Simulation summary

compound; space group; system; theory; median free path of the heat carriers [nm]; median heat-carrier speed [km/s]; median τ_ph (heat carriers) [ps]
Sr₂ZnBiSb; Cmc2₁; at 600 kelvin; r2SCAN+rVV10; 8.2; 1.5; 5.0